Calculated properties

formula  symmetry  method  remark  result
CaLaCuFeO6  Pc  r2SCAN+U  metallic, and in good metals electrons carry most of the heat  Pugh ratio (K/G) 2.27; compressional wave velocity 6.68 km/s; speed of sound (transverse waves) 3.52 km/s; average speed of sound 3.93 km/s; Debye temp. 524 K; minimum lattice contribution to the thermal conductivity 1.5 W/m-K
indium antimonide (110) [F$\bar{4}$3m]/yttrium platinum antimonide (110) [F$\bar{4}$3m] heterostructure, coincidence cell 2  -  r2SCAN+rVV10 with HSE06 band edges  -  VBO (InSb relative to YPtSb) -0.582 eV; CBO (InSb relative to YPtSb) -1.14 eV